Calculated properties

[LDA] Na2YSbSe4 (P2/m, no. 10): volume of the conventional unit cell = 193.3 Å³, number of formula units Z = 1
[LDA] In3GaTe4 (I-42m): cell volume = 465.1 Å³, number of formula units Z = 2
[r2SCAN] AgNiSe2 (P63/mmc, no. 194): cell volume (Z = 2) = 165.7 Å³
[MACE-MPA-0 (machine-learned potential)] Ge2Bi2SeSTe3 (Cm, no. 8): unit-cell volume = 557.0 Å³, number of formula units Z = 2
[LDA] Na2MoO4 (Fd-3m): unit cell volume (56 atoms) = 711.2 Å³
[PBEsol] B5N2Sb2As (Cm, no. 8): unit-cell volume (20 atoms) = 230.4 Å³
[r2SCAN] In2Ga4O9 (P-3c1, no. 165): unit-cell volume (Z = 2) = 320.1 Å³
[SevenNet-l3i5 (machine-learned potential)] Ca3SiN (Pm-3m): unit cell volume = 111.7 Å³, number of formula units Z = 1
[r2SCAN] La3NPBi (P21/m, no. 11): volume of the conventional unit cell = 376.0 Å³, number of atoms in the cell = 12, volume per atom = 31.34 Å³
[PBEsol] PtNi3Si4 (Pm): unit cell volume (Z = 2) = 202.0 Å³
[r2SCAN] YRhP (Pnma, no. 62): cell volume V (Z = 4) = 205.7 Å³
[PET-OMat-S (machine-learned potential)] Cd4MgSeTe4 (R3m, no. 160): volume of the conventional unit cell (hexagonal axes) = 1039 Å³, number of atoms in the cell = 30
[r2SCAN+rVV10] YInO3 (Pnma): unit cell volume (20 atoms) = 256.4 Å³, volume per atom = 12.82 Å³
[PBE] wurtzite MgS (P63mc): unit cell volume (Z = 2) = 92.16 Å³
[LDA] SbI3Cl8 (P-1, no. 2): conventional cell volume (12 atoms) = 342.5 Å³
[PBEsol] AlTaCSi (R3m, no. 160): unit cell volume (hexagonal axes) = 156.4 Å³, number of formula units Z = 3
[SevenNet-l3i5 (machine-learned potential)] CuAlTe2 (I-42d): cell volume = 447.6 Å³, number of atoms in the cell = 16
[HISS] Li3TaSe2Te2 (Cmm2, no. 35): volume of the conventional unit cell = 542.3 Å³, number of atoms in the cell = 16, volume per atom = 33.90 Å³
[SevenNet-l3i5 (machine-learned potential)] In4SbP3 (P-43m, no. 215): volume of the unit cell = 230.6 Å³, number of atoms in the cell = 8
[rev-vdW-DF2] ZrSiC2 (Pmm2): unit cell volume = 50.54 Å³, number of formula units Z = 1, volume per atom = 12.64 Å³
[PBEsol] CuSn2 (Fm-3m, no. 225): unit cell volume (12 atoms) = 260.5 Å³
[r2SCAN] Rb3K2NpO6 (C2/m, no. 12): unit cell volume (24 atoms) = 460.3 Å³, volume per atom = 19.18 Å³
[r2SCAN+rVV10] LaSn2S4 (Cmcm, no. 63): conventional cell volume = 679.3 Å³, number of atoms in the cell = 28
[MACE-MPA-0 (machine-learned potential)] TiTaNb5N7 (Cm, no. 8): cell volume V (Z = 2) = 302.3 Å³, volume per atom = 10.80 Å³